r²SCAN run on NbMnSi (Pnma) finished: total magnetic moment per atom = 0.71 μB/atom
r2SCAN+rVV10 run on C6H4F8N2O6 (P-1), +0.8% biaxial strain in the (100) plane finished: E_strain = 0.110 meV atom⁻¹, mean in-plane stress σ_∥ (positive = tensile) = 0.220 GPa
r2SCAN with HSE06 band edges run on monoclinic Mg2 S3 Zn1 (Cc), Al at the Zn position (Al(Zn)) (remark: further charges may be stable) finished: N_unpaired (q = +1) = 0.00, N_unpaired (q = 0) = 1
r²SCAN run on monoclinic Bi1 Ca1 Cl1 O2 (P2_1/m) finished: distance to the convex hull = 0.0 meV atom⁻¹, cohesion energy = 4.50 eV atom⁻¹, ρ_calc = 5.31 g/cm3, ΔE_f with SOC = -2.155 eV atom⁻¹